First-principles data

Calculations on Ti<sub>3</sub>O [Cmmm] with r²SCAN yield a nearest neighbours (Ti–O) of 2.04 Å. With r²SCAN, we obtain for FeOs<sub>2</sub>Be<sub>3</sub> [P6<sub>3</sub>/mmc] a nearest neighbours (Be–Be) of 2.15 Å, a nearest neighbours (Fe–Be) of 2.22 Å and a nearest neighbours (Os–Be) of 2.53 Å. With r²SCAN, we obtain for CaAg<sub>2</sub>InS<sub>4</sub> [I-42m] a nearest neighbours (In–S) of 2.49 Å, a nearest neighbours (Ag–S) of 2.53 Å and a nearest neighbours (Ca–S) of 2.87 Å. Calculations on CuMgNiF<sub>6</sub> [P4<sub>2</sub>nm] with r2SCAN+U yield a nearest neighbours (Cu–F) of 1.94 Å, a nearest neighbours (Mg–F) of 1.95 Å and a nearest neighbours (Ni–F) of 1.96 Å. With r²SCAN, we obtain for Fe<sub>3</sub>Pt [Pm-3n] a nearest neighbours (Fe–Fe) of 2.36 Å and a nearest neighbours (Fe–Pt) of 2.64 Å. Calculations on Mo<sub>2</sub>Ru<sub>3</sub>Ga [P4/mmm] with r²SCAN yield a nearest neighbours (Ru–Ga) of 2.59 Å and a nearest neighbours (Mo–Ru) of 2.66 Å. Calculations on Zr<sub>4</sub>AlPN<sub>2</sub> [P-6m2] with r²SCAN yield a nearest neighbours (Zr–N) of 2.28 Å, a nearest neighbours (Zr–P) of 2.63 Å and a nearest neighbours (Zr–Al) of 3.00 Å. Calculations on Zr<sub>6</sub>Co<sub>23</sub> [Fm-3m] with r²SCAN yield a nearest neighbours (Co–Co) of 2.35 Å and a nearest neighbours (Zr–Co) of 2.75 Å. Calculations on Ti2PS10 [P21212] with r2SCAN+rVV10 yield a nearest neighbours (P–S) of 2.00 Å, a nearest neighbours (S–S) of 2.04 Å and a nearest neighbours (Ti–S) of 2.44 Å. Calculations on AuAlS<sub>2</sub> [P2/c] with r²SCAN yield a nearest neighbours (Au–S) of 2.34 Å and a nearest neighbours (Al–S) of 2.38 Å. Calculations on Cs<sub>2</sub>Zn<sub>3</sub>O<sub>4</sub> [Ibam] with r²SCAN yield a nearest neighbours (Zn–O) of 1.94 Å and a nearest neighbours (Cs–O) of 3.10 Å. With r²SCAN, we obtain for Ni<sub>2</sub>Ir [Immm] a nearest neighbours (Ni–Ir) of 2.54 Å. With r2SCAN+rVV10, we obtain for Tl<sub>3</sub>Ce<sub>3</sub>VSe<sub>8</sub> [R-3m] a nearest neighbours (V–Se) of 2.66 Å, a nearest neighbours (Ce–Se) of 2.91 Å and a nearest neighbours (Tl–Se) of 3.25 Å. With r²SCAN, we obtain for AuIn<sub>5</sub>S<sub>8</sub> [F-43m] a nearest neighbours (Au–S) of 2.47 Å and a nearest neighbours (In–S) of 2.52 Å. Calculations on Ti<sub>2</sub>Rh<sub>6</sub>B [Fm-3m] with r²SCAN yield a nearest neighbours (Rh–B) of 2.02 Å and a nearest neighbours (Ti–Rh) of 2.77 Å. Calculations on RbSeO2Cl [P21/m] with r²SCAN yield a nearest neighbours (Se–O) of 1.64 Å, a nearest neighbours (Se–Cl) of 2.54 Å and a nearest neighbours (Rb–O) of 3.02 Å.